{"compound": "ZnIn2CrO6", "space_group": "P1", "method": "r2SCAN with spin–orbit coupling", "magnetic polarization J (spin only) [T]": 0.21}
{"compound": "rhombohedral V3Tl2NaF12", "space_group": "R-3m", "method": "r2SCAN with spin–orbit coupling", "magnetic polarization J (spin only) [T]": 0.25}
{"compound": "CoNi5Pt6", "space_group": "Cmmm", "method": "r2SCAN with spin–orbit coupling", "magnetic polarization J (spin only) [T]": 0.67}
{"compound": "PbInMoF6", "space_group": "P-31c", "method": "r2SCAN with spin–orbit coupling", "magnetic polarization J (spin only) [T]": 0.21}
{"compound": "monoclinic VPbCsBr6", "space_group": "C2", "method": "r2SCAN with spin–orbit coupling", "magnetic polarization J (spin only) [T]": 0.07}
{"compound": "FeNi4Pt4", "space_group": "I4/mmm", "method": "r2SCAN with spin–orbit coupling", "magnetic polarization J (spin only) [T]": 0.80}
{"compound": "TaVFe2", "space_group": "P4/mmm", "method": "r2SCAN with spin–orbit coupling", "magnetic polarization J (spin only) [T]": 0.47}
{"compound": "monoclinic FeCoS4", "space_group": "P21/c", "method": "r2SCAN with spin–orbit coupling", "magnetic polarization J (spin only) [T]": 0.14}
{"compound": "triclinic C16H20Br6N6O2Re", "space_group": "P-1", "method": "r2SCAN with spin–orbit coupling", "magnetic polarization J (spin only) [T]": 0.06}
{"compound": "triclinic PtNi7Co4", "space_group": "P-1", "method": "r2SCAN with spin–orbit coupling", "magnetic polarization J (spin only) [T]": 1.14}
{"compound": "rhombohedral VCaNa2Cl6", "space_group": "R3", "method": "r2SCAN with spin–orbit coupling", "magnetic polarization J (spin only) [T]": 0.14}
{"compound": "trigonal SnCrLaO6", "space_group": "P-31c", "method": "r2SCAN with spin–orbit coupling", "magnetic polarization J (spin only) [T]": 0.10}
{"compound": "orthorhombic RhNiCoTi", "space_group": "Pmmm", "method": "r2SCAN with spin–orbit coupling", "magnetic polarization J (spin only) [T]": 0.39}
{"compound": "FeCo5Ni2", "space_group": "I4/mmm", "method": "r2SCAN with spin–orbit coupling", "magnetic polarization J (spin only) [T]": 1.79}
{"compound": "monoclinic MnBe2BaF8", "space_group": "C2/m", "method": "r2SCAN with spin–orbit coupling", "magnetic polarization J (spin only) [T]": 0.35}
{"compound": "CrNi5Pd2", "space_group": "I4/mmm", "method": "r2SCAN with spin–orbit coupling", "magnetic polarization J (spin only) [T]": 0.67}
{"compound": "tetragonal Pt5Fe4", "space_group": "I4/mmm", "method": "r2SCAN with spin–orbit coupling", "magnetic polarization J (spin only) [T]": 1.36}
{"compound": "tetragonal Ga2NiFe", "space_group": "P4/mmm", "method": "r2SCAN with spin–orbit coupling", "magnetic polarization J (spin only) [T]": 0.54}
{"compound": "Ni3Pt", "space_group": "Pmmn", "method": "r2SCAN with spin–orbit coupling", "magnetic polarization J (spin only) [T]": 0.69, "lab value": "Ni0.75Pt0.25 (alloy): saturation moment per atom 0.44 μB"}
{"compound": "CaScCo4", "space_group": "F-43m", "method": "r2SCAN with spin–orbit coupling", "magnetic polarization J (spin only) [T]": 0.65}
{"compound": "monoclinic Pt7Rh5", "space_group": "C2/m", "method": "r2SCAN with spin–orbit coupling", "magnetic polarization J (spin only) [T]": 0.39}
{"compound": "orthorhombic CrVGe", "space_group": "Pnma", "method": "r2SCAN with spin–orbit coupling", "magnetic polarization J (spin only) [T]": 0.28}
{"compound": "orthorhombic Fe5Y2B4", "space_group": "Fmmm", "method": "r2SCAN with spin–orbit coupling", "magnetic polarization J (spin only) [T]": 0.45}
{"compound": "tetragonal Pt4NiCo3", "space_group": "I4/mmm", "method": "r2SCAN with spin–orbit coupling", "magnetic polarization J (spin only) [T]": 0.94}